First-principles data

crystal & space group & functional & K$_0$ [GPa] & expt. \\
\hline
Sr$_4$N$_2$S & Cmcm, orthorhombic & r2SCAN meta-GGA & 56 & - \\
CrRu$_6$Al$_5$ & Cmmm, orthorhombic & r2SCAN meta-GGA & 235 & - \\
InSbS$_2$ & Cm, monoclinic & r2SCAN+rVV10 & 30 & - \\
Sr$_3$In(BO$_3$)$_3$ & R$\bar{3}$, rhombohedral & r2SCAN meta-GGA & 89 & - \\
ordered Mg$_{0.5}$Cd$_{0.5}$Te & Pmc2$_1$, orthorhombic & r2SCAN+rVV10 & 40 & - \\
SrCuAl & C2/m, monoclinic & r2SCAN meta-GGA & 36 & - \\
RbCdP & P4/nmm, tetragonal & DFT (PBEsol) & 28 & - \\
YZnPO & R$\bar{3}$m, rhombohedral & r2SCAN meta-GGA & 108 & - \\
ZrIr$_5$Al$_4$ & P4/mmm, tetragonal & r2SCAN meta-GGA & 243 & - \\
B2 thallium chloride & - & optB86b-vdW & 28 & bulk modulus = 23.6 GPa (cubic, single crystal, 293 K, from single-crystal elastic constants) \\
Na$_2$Mg(SO$_4$)$_2$·16H$_2$O & P$\bar{1}$, triclinic & r2SCAN+rVV10 & 29 & - \\
Ca5Si2Sb & I4/mcm & DFT (PBEsol) & 44 & - \\